We ran r2SCAN meta-GGA on Li2Pd2Bi (space group R-3m) and found that its computed band gap is 0.00 eV.
We ran DD-r2SCANH on NaSi2P3 (space group Cmc21) and found that its computed band gap is 2.25 eV.